Computed values

Rh (111) on top of CaZrO3 (001) by r2SCAN+rVV10 (remark: this method failed a lab check: a work of adhesion's change between two substrates) -> ideal work of separation (W_sep) 1.57 J/m², work of adhesion W_ad (at most 2γ_metal) 1.57 J/m², wetting angle 114 °
Pnma BaI2(001) on I-42d CuGaSe2(101) by r2SCAN+rVV10 -> separation work 0.309 J/m², shortest interatomic distance across the interface 2.60 angstrom, interface dipole potential step ΔV -0.738 eV
MnSb2Te4 homobilayer by r2SCAN+rVV10 (remark: this method failed a lab check: work of separation) -> interfacial work of separation 0.316 J/m²
tetragonal La2O2Te (101)/SnSe (100) (Pnma) by r2SCAN+rVV10 -> separation work 0.621 J/m², shortest interatomic distance across the interface 2.98 angstrom, interface dipole potential step ΔV -1.43 eV
cubic TiN (100)/L-Mg2NF (001), fit 2 by r2SCAN+rVV10 (remark: this method failed a lab check: work of separation) -> separation work 0.669 J/m²
Be (0001) on top of B-terminated ReB2 (0001) by r2SCAN+rVV10 -> ideal work of separation (W_sep) 2.12 J/m², work of adhesion W_ad (at most 2γ_metal) 2.12 J/m², wetting angle 86 °, separation between the metal and substrate slabs 1.61 angstrom
P-3m1 PtSe2(0001) on P63/mmc Ho(0001) by r2SCAN+rVV10 -> separation work 2.39 J/m², shortest interatomic distance across the interface 2.73 angstrom, contact potential V_c 1.59 eV
TiO2 (101) (P4_2/mnm)/rhombohedral MgB9N (0001) by r2SCAN+rVV10 -> separation work 1.83 J/m², shortest interatomic distance across the interface 1.41 angstrom, interface dipole potential step ΔV 0.313 eV
Fe (110) on top of WO3 (001) by r2SCAN+rVV10 (remark: this method failed a lab check: a work of adhesion's change between two substrates) -> ideal work of separation (W_sep) 1.51 J/m², work of adhesion W_ad (at most 2γ_metal) 1.51 J/m², wetting angle 118 °
D03 Fe3Al (100)/tetragonal FePt (001) by r2SCAN+rVV10 -> separation work 4.55 J/m², shortest interatomic distance across the interface 2.26 angstrom, contact potential V_c -0.49 eV
rock-salt NaI (100)/cubic KCl (100) by r2SCAN+rVV10 -> separation work 0.364 J/m², shortest interatomic distance across the interface 2.98 angstrom, interface dipole potential step ΔV 1.36 eV
cubic LaAlO3 (110)/triclinic CaGe2O5 (10-1) by r2SCAN+rVV10 -> separation work 2.00 J/m², shortest interatomic distance across the interface 1.90 angstrom, interface dipole potential step ΔV 1.77 eV